First-principles data

[a learned potential, Reuss's bound at 300 K, on a structure that the potential relaxed and DFT didn't] Al2BeN4Si (space group Pc): Reuss bulk modulus at 300 K by a learned potential = 216.2 GPa